Simulation summary

CsGeI2Br [Cm] by r2SCAN+rVV10 -> unit cell volume (10 atoms) 396.4 Å³
tetragonal Co<sub>4</sub>Pt<sub>3</sub> [#139] by DFT-r2SCAN -> unit cell volume (Z = 2) 180.3 Å³